| Formula | Symmetry | System | Theory | Remark | Result | experiment |
|---|---|---|---|---|---|---|
| Ni5Pd10B2 | I4/m, no. 87 | double counting: fixed, bands: pbesol, kelvin: 600 | PBEsol+DMFT at 600 K with a fixed double counting, paramagnetic | - | E_g (DMFT, paramagnetic) 0.0 eV; maximum single-axis long-lived local moment of the paramagnetic phase from DMFT 0.64 μB; largest DMFT instantaneous local moment m_inst along the spin quantisation axis 1.06 μB | - |
| Ba2SrGa2As4 | C2/m | at 300 K | r²SCAN+rVV10 | - | median free path of the heat carriers 20 nm; v_median of heat-carrying phonons 1.9 km/s; thermal-conductivity-weighted median phonon lifetime 9.9 ps | - |
| Fe3RhIr2 | Cmmm, no. 65 | - | r²SCAN+SOC | - | MAE density 1.47 MJ/m³; magnetocrystalline anisotropy energy 0.24 meV per magnetic atom | - |
| L12 NbCo3 | Pm-3m | - | PBEsol+DMFT | - | largest persistent d-electron local moment in the paramagnet 0.233 μB; max. d-shell μ_inst 1.729 μB; mass enhancement m*/m 1.509 | - |
| BaNiS2 | P4/nmm, no. 129 | - | r²SCAN+rVV10 | - | modulus of rigidity 29 GPa; modulus of elasticity in tension 73 GPa | - |
| Mn4OsIr2Ga | I-4m2 | (112) surface | r2SCAN meta-GGA | - | E_vac − E_F 4.36 eV | - |
| alpha-NaFeO2 | - | - | HSE06 hybrid DFT | - | maximum absolute local magnetic moment on Fe (atomic-sphere integration) 4.07 μB; maximum absolute local magnetic moment on O (atomic-sphere integration) 0.32 μB | NaFeO2 (β, Pna21): ordered moment 4.2 μB (for Fe, 290 K) |
| ordered Cd0.6Zn0.4Te | I-4m2, no. 119 | - | DFT-LDA | - | C33 70.41 GPa; C44 20.84 GPa; VRH Poisson's ratio 0.362; polycrystalline longitudinal sound velocity 3.551 km/s; transverse elastic wave velocity in the polycrystal 1.650 km/s; elastic Debye temperature θ_D 177.6 K | - |
| Pt2NbGe2 | I4/mmm, no. 139 | - | DFT (PBEsol) | without LO-TO splitting | top zone-centre optical mode 340 cm^-1 | - |
| Pb7SnS6Se2 | P2/m, no. 10 | -1.5% biaxial strain in the (100) plane | HSE06 hybrid DFT | - | lattice parameter a 7.442 angstrom; unit cell dimension b 4.177 angstrom; lattice constant c 13.87 angstrom; volumetric mass density 7.524 g/cc; average nearest-neighbor distance ⟨d_NN⟩ 2.958 angstrom; distance from lead to the closest atom in its first coordination shell 2.925 angstrom | - |
| MnZn3Te4 | R3m, no. 160 | spins up-up-down | HSE06 hybrid DFT | - | magnetic moment per atom 0.21 μ_B/atom | - |
| Li4Pt3Si | R32, no. 155 | - | r2SCAN meta-GGA | - | ħω_p 3.07 eV; Fermi-surface rms average of v_F 4.26 ×10⁵ m/s; λ × ρ_0 25.7 ×10⁻¹⁶ Ω m²; minimum plasma energy ħω_p 3.06 eV; highest plasma frequency ω_p in any direction 3.09 eV; best-axis ρλ 23.8 ×10⁻¹⁶ Ω m² | - |
| Ti2RhNiAg2Al2 | Fmm2 | - | PET-OMat-S (machine-learned potential) | - | B_0 125 GPa | - |
| (0 1 0) La3Ru2Cu4 surface | C2/m, no. 12 | 8.4 Å film | DFT (PBEsol) | - | E_vac − E_F 3.46 eV | - |
| Na4Al3Ge3O12Br sodalite | - | - | r2SCAN meta-GGA | - | Pugh's ratio B/G 2.27; v_l 5.54 km/s; transverse sound velocity 2.92 km/s; Debye velocity 3.26 km/s; characteristic Debye temperature Θ 383 K; glass limit of κ_lat 0.98 W/mK | - |
| MnPt12Cu3 | P4/mmm, no. 123 | - | r2SCAN meta-GGA | - | total DOS at the Fermi energy calculated with SOC 0.82 per eV per atom; cohesive energy with SOC 5.01 eV atom⁻¹ | - |
| MoPd5Cu4 | P4/mmm, no. 123 | - | r2SCAN meta-GGA | metallic, and in good metals electrons carry most of the heat | Pugh's ratio B/G 2.92; v_l 5.03 km/s; transverse sound velocity 2.44 km/s; Debye velocity 2.74 km/s; characteristic Debye temperature Θ 342 K; glass limit of κ_lat 0.97 W/mK | - |
| RbPaS3 | Pnma, no. 62 | - | HSEsol | - | cell volume per atom 28.7 Å³ per atom | - |
| YAg2Zn9 | R-3m, no. 166 | - | r2SCAN meta-GGA | - | modulus of rigidity 42.1 GPa; modulus of elasticity in tension 110 GPa; Poisson ratio 0.30; volumetric mass density 7.84 g/cc; bulk modulus under hydrostatic loading 91.8 GPa; universal anisotropy index A^U 0.39 | - |
| C10H4O2S4 | P-1 | - | HSE06 hybrid DFT | - | calculated E_g^dir 1.81 eV; calculated band gap with SOC 1.79 eV | - |
| tetragonal Li2CN2 (101)/rhombohedral GeTe (11-20) junction | - | - | r²SCAN+rVV10 with HSE06 band edges | - | valence band lineup (film measured from the substrate) -1.49 eV; conduction band lineup (film measured from the substrate) 2.72 eV | - |
| RbSbTeO6 | P312, no. 149 | - | r2SCAN meta-GGA | - | C11 176 GPa; C12 85.3 GPa; C13 18.8 GPa; C33 48.3 GPa; C44 14.6 GPa; C15 -5.8 GPa | - |
| Cu5Au4 | P-1, no. 2 | - | r2SCAN meta-GGA | - | ratio of absorption cross-section to particle volume for a small sphere suspended in water at wavelengths of 400 to 700 nm 29 μm²/μm³; ratio of absorption cross-section to particle volume for a small sphere suspended in water at wavelengths of 700 to 1350 nm 1.8 μm²/μm³ | - |
| Ca2Ga7Ge | P-4m2, no. 115 | - | r2SCAN meta-GGA | - | interband part of Im ε(ω) at a photon energy of 3 eV 23; interband part of Im ε(ω) at a photon energy of 5 eV 5.6 | - |
| Li2BaSiSe4 | I-42m, no. 121 | - | r²SCAN+rVV10 | - | rms vibrational amplitude of selenium in the c direction at 298 K 0.115 angstrom; rms vibrational amplitude of selenium in a direction perpendicular to c at 298 K 0.107 angstrom | - |
| moganite (SiO2) | C2/c | - | r²SCAN+rVV10 | - | heat of formation -3.05 eV atom⁻¹ | SiO2 (quartz α): formation enthalpy -910.9 kJ/mol, or -3.1468 eV/atom |
| Co6Ge2Si | Amm2, no. 38 | - | r2SCAN meta-GGA | the magnetic order is undecided | largest atom-resolved magnetic moment 1.80 μB; magnetization 0.00 T; unsigned degree of spin polarisation at E_F 0.00 %; ferromagnetic stabilization energy relative to the lowest competing magnetic order 0.0 meV per magnetic atom | - |
| BaMg2NiGa | P4/mmm, no. 123 | - | r2SCAN meta-GGA | - | C11 117 GPa; C12 7.7 GPa; C13 9.6 GPa; C33 141 GPa; C44 23.5 GPa; C66 21.0 GPa | - |
| Li8Co5Fe3O16 | P2/m, no. 10 | - | r²SCAN+U | - | minimum Co–O interatomic distance 1.91 angstrom; minimum Fe–O interatomic distance 2.01 angstrom; minimum Li–O interatomic distance 2.05 angstrom | - |
| cubic BAs | F-43m, no. 216 | oxygen dopant on an arsenic site, in the growth that favours it most | r²SCAN with HSE06 band edges | - | energy of formation for net charge +1 with the electron chemical potential at the VBM 4.45 eV; energy of formation for net charge 0 with the electron chemical potential at the VBM 4.75 eV; energy of formation for net charge -1 with the electron chemical potential at the VBM 6.07 eV; energy of formation for net charge -2 with the electron chemical potential at the VBM 8.55 eV | - |
| Cs3Rb2US6 | C2/m | - | HSE06 hybrid DFT | - | calculated bandgap 0.19 eV | - |
| olivine-type Mg2SiS4 | Pnma | - | r2SCAN meta-GGA | - | magnetic moment per atom 0.00 μ_B/atom | - |